Compound, Space group, Method, Result
Y2ZrPd9, P4/mmm, DFT (r2SCAN), E_above_hull 0.0 meV atom⁻¹; cohesive energy per atom 5.12 eV per atom; density of states at the Fermi level 0.24 per eV per atom; γ_bare 6.8 mJ/(mol K²); density 10.14 g cm⁻³
Ti4C3S, "P6_3/mmc, hexagonal", DFT (r2SCAN), E_above_hull 11 meV atom⁻¹; cohesive energy per atom 6.76 eV per atom; density of states at the Fermi level 0.20 per eV per atom; γ_bare 3.68 mJ/(mol K²); density 4.77 g cm⁻³
ZrCrPt6, "P4/mmm, tetragonal", DFT (r2SCAN), E_above_hull 9 meV atom⁻¹; cohesive energy per atom 6.12 eV per atom; density of states at the Fermi level 0.90 per eV per atom; γ_bare 16.88 mJ/(mol K²); density 17.48 g cm⁻³; ΔHf (incl. SOC) -0.691 eV per atom
La2AlSe, "Cmcm, orthorhombic", r2SCAN+rVV10, E_above_hull 47 meV atom⁻¹; cohesive energy per atom 5.05 eV per atom; density of states at the Fermi level 0.59 per eV per atom; γ_bare 5.60 mJ/(mol K²); density 5.45 g cm⁻³
KLiLaTe4, "P4/nmm, tetragonal", r2SCAN+rVV10, E_above_hull 14 meV atom⁻¹; cohesive energy per atom 3.66 eV per atom; density of states at the Fermi level 0.29 per eV per atom; γ_bare 4.69 mJ/(mol K²); density 5.31 g cm⁻³; ΔHf (incl. SOC) -1.258 eV per atom
Pd8Ge2As, "Immm, orthorhombic", DFT (r2SCAN), E_above_hull 69 meV atom⁻¹; cohesive energy per atom 4.32 eV per atom; density of states at the Fermi level 0.33 per eV per atom; γ_bare 8.5 mJ/(mol K²); density 10.62 g cm⁻³
Ca6IrSb2, "P-62m, hexagonal", r2SCAN+rVV10, E_above_hull 31 meV atom⁻¹; cohesive energy per atom 3.74 eV per atom; density of states at the Fermi level 0.42 per eV per atom; γ_bare 8.91 mJ/(mol K²); density 4.33 g cm⁻³; ΔHf (incl. SOC) -0.795 eV per atom
Ti2Rh2Sn, "P4/mbm, tetragonal", DFT (r2SCAN), E_above_hull 57 meV atom⁻¹; cohesive energy per atom 5.41 eV per atom; density of states at the Fermi level 0.23 per eV per atom; γ_bare 2.70 mJ/(mol K²); density 8.56 g cm⁻³; ΔHf (incl. SOC) -0.703 eV per atom